First-principles data

HSE06+SOC gives CdS0.625Se0.1875Te0.1875/Hg0.6875Mg0.3125S0.375Se0.625 on InP(001) a conduction-band edge of Hg0.6875Mg0.3125S0.375Se0.625 above that of CdS0.625Se0.1875Te0.1875 of -0.546 eV, a valence-band edge of CdS0.625Se0.1875Te0.1875 above that of Hg0.6875Mg0.3125S0.375Se0.625 of 0.010 eV, a calculated band gap Eg of CdS0.625Se0.1875Te0.1875 of 1.434 eV and a calculated band gap Eg of Hg0.6875Mg0.3125S0.375Se0.625 of 0.899 eV.

HSE06+SOC predicts that the InAlP (In content 93.75%)/In0.8125Ga0.1875As0.5P0.5 heterojunction, strained to InP (001) has a conduction-band edge of In0.8125Ga0.1875As0.5P0.5 above that of In0.9375Al0.0625P of -0.267 eV, a valence-band edge of In0.9375Al0.0625P above that of In0.8125Ga0.1875As0.5P0.5 of -0.278 eV, a calculated band gap Eg of In0.9375Al0.0625P of 1.483 eV and a calculated band gap Eg of In0.8125Ga0.1875As0.5P0.5 of 0.938 eV.